According to r2SCAN, Y2CuO2 (I4/mmm) (on the lattice of Y2AuO2) has a density of states N(E) averaged over approximately E_F ± 0.2 eV of 0.197 states/eV per atom.
At the r2SCAN level, tetragonal VPd2Ge (#139) (remark: not the ground state) shows a density of states N(E) averaged over approximately E_F ± 0.2 eV of 0.455 states/eV per atom, an average v_F of 3.436 10⁵ m/s, a spin polarization near the Fermi level of 29.31 % and a maximum spin magnetic moment on a single atom of 1.345 Bohr magnetons.
At the optB88-vdW level, hexagonal Mn (#194) (at 15 GPa) shows a density of states N(E) averaged over approximately E_F ± 0.2 eV of 1.274 states/eV per atom.
According to LDA, triclinic TiAuCl6 (#2) (at the lattice parameters of ZrAuCl6) has a density of states N(E) averaged over approximately E_F ± 0.2 eV of 0.562 states/eV per atom and a maximum spin magnetic moment on a single atom of 0.000 Bohr magnetons.
At the MS2 level, cubic Cr (#229) (sheared by +6.75% between the [001] and [110] axes) shows a density of states N(E) averaged over approximately E_F ± 0.2 eV of 0.611 states/eV per atom, an average v_F of 5.766 10⁵ m/s, an E_strain of 17.91 meV per atom and a shear stress of 7.998 GPa.
According to r2SCAN, cubic perovskite BaBiO3 (at 16 GPa) has a density of states N(E) averaged over approximately E_F ± 0.2 eV of 0.135 states/eV per atom.
According to r2SCAN+rVV10, Co3Ga2B2 (Cmmm) (on the lattice of Co3Al2B2) has a density of states N(E) averaged over approximately E_F ± 0.2 eV of 0.605 states/eV per atom.
At the r2SCAN level, hexagonal Sc2SbBi (#194) (at 2 GPa) shows a density of states N(E) averaged over approximately E_F ± 0.2 eV of 0.186 states/eV per atom.
At the MS-B86bl level, tetragonal Tm2Pd2In (#127) shows a density of states N(E) averaged over approximately E_F ± 0.2 eV of 2.135 states/eV per atom, a spin polarization near the Fermi level of -75.68 % and a maximum spin magnetic moment on a single atom of 1.531 Bohr magnetons.
According to r2SCAN, tetragonal Y2Rh5P2 (#123) (remark: doubtful) has a density of states N(E) averaged over approximately E_F ± 0.2 eV of 0.460 states/eV per atom.
According to vdW-DF2, tetragonal BSi2Sb (#122) (at the lattice parameters of BSi2As) has a density of states N(E) averaged over approximately E_F ± 0.2 eV of 0.040 states/eV per atom.
According to PBEsol, hexagonal KCoBr3 (#194) (AFM stacking of FM (0001) layers) has a density of states N(E) averaged over approximately E_F ± 0.2 eV of 1.466 states/eV per atom, a maximum spin magnetic moment on a single atom of 2.189 Bohr magnetons and a relative energy (reference: run with ferromagnetic initial moments) of 104.2 meV per Co atom.